Computed values

Q: What does PET-OMAD-S (machine-learned potential) give for IrRhCdGa [F$\bar{4}$3m]?
A: The wavenumber of the lowest-lying optical phonon at the Brillouin zone centre (negative if imaginary) is 144.0 cm-1.

Q: What does SevenNet-l3i5 (machine-learned potential) give for CsRbNaP [P6$_3$mc]?
A: The volume is 37.0 Å³ per atom.

Q: What does r2SCAN+rVV10 give for BaCaSn$_2$Cl$_8$ [P$\bar{1}$]?
A: The Ca quadrupolar coupling magnitude is 1.18 MHz, the position of the highest-frequency peak in the calcium NQR spectrum is 0.249 MHz, the EFG tensor eigenvalue V$_{zz}$ for Sn is -9.25 ×10²¹ V/m² and the quadrupole asymmetry parameter for tin is 0.26.

Q: What does r²SCAN give for KNbS3 [R-3] (remark: doubtful)?
A: The direction-averaged hole mass m$_h$ (harmonic mean) is 0.723 m_e.

Q: What does r²SCAN give for Fe$_2$Ga$_3$(0001) surface [P$\bar{3}$m1] (slab thickness = 4.9 Å)?
A: The D(E) averaged from about 0.2 eV below to about 0.2 eV above E$_F$ is 0.641 states/eV per atom, the spin polarization near E$_F$ is -63.92 % and the largest atomic spin magnetic moment is 2.284 μ_B.

Q: What does r²SCAN give for the (110) surface of TiVWMn [F-43m] (10.6 Å film)?
A: The D(E) averaged from about 0.2 eV below to about 0.2 eV above E$_F$ is 1.171 states/eV per atom.

Q: What does HSE give for Ta$_2$Si [I4/mcm] ([100] axis strained uniaxially by -1.2%)?
A: The wavenumber of the lowest-lying optical phonon at the Brillouin zone centre (negative if imaginary) is 97.39 cm-1.

Q: What does r²SCAN give for Cs₂RbInF₆ [Fm-3m, no. 225]?
A: The shortest In–F bond length is 2.08 angstrom, the shortest Rb–F bond length is 2.65 angstrom and the shortest Cs–F bond length is 3.36 angstrom.

Q: What does r2SCAN+rVV10 give for a freestanding sheet of SnMoSe$_4$ [Cm] (1-layer-thick film)?
A: The energy of cleavage is 0.37 J m⁻².

Q: What does GGA-PBEsol give for Sc4FeCo [I422]?
A: The volume is 17.8 Å³ per atom.

Q: What does r²SCAN give for Y$_2$ScZrAs$_4$ [P2/m]?
A: The Y 4d PDOS at E$_F$ (states/eV/Y atom) is 0.25, the Sc 3d PDOS at E$_F$ (states/eV/Sc atom) is 0.29, the Zr 4d PDOS at E$_F$ (states/eV/Zr atom) is 0.62, the As 4s PDOS at E$_F$ (states/eV/As atom) is 0.003 and the As 4p PDOS at E$_F$ (states/eV/As atom) is 0.080.

Task: estimate the r2SCAN+rVV10 result for Rb$_3$LaHo$_2$Se$_6$ [C2/m].
Answer: selenium 4p occupation number per atom 4.9 and Se 4p-band center vs. VBM (occupied states) -1.37 eV

Task: estimate the r2SCAN+U result for La$_4$MgMo$_2$O$_{12}$ [R$\bar{3}$].
Answer: maximum on-site magnetic moment 0.53 μ_B, J$_s$ 0.00 T and energy of the lowest non-ferromagnetic order relative to the ferromagnetic state -5 meV per magnetic atom

Task: estimate the r²SCAN result for GdIn$_2$O$_4$ [P31m] (remark: the magnetic order is undecided).
Answer: maximum on-site magnetic moment 6.87 μ_B, J$_s$ 0.26 T, absolute DOS spin polarization at E$_F$ 0.00 % and energy of the lowest non-ferromagnetic order relative to the ferromagnetic state -3 meV per magnetic atom

Q: What does r²SCAN give for Zr$_2$ZnAl [I4/mmm]?
A: The Zn quadrupolar coupling magnitude is 9.35 MHz, the position of the highest-frequency peak in the zinc NQR spectrum is 2.81 MHz, the EFG tensor eigenvalue V$_{zz}$ for Al is -2.27 ×10²¹ V/m², the quadrupole asymmetry parameter for aluminum is 0.00, the Al quadrupolar coupling magnitude is 8.04 MHz and the position of the highest-frequency peak in the aluminum NQR spectrum is 2.41 MHz.

Task: estimate the r2SCAN+U result for Mn$_6$OF$_{11}$ [Cm].
Answer: depth of the opposite-spin VBM below the overall VBM 0.73 eV and energy separation between the spin-up and spin-down conduction band minima 2.56 eV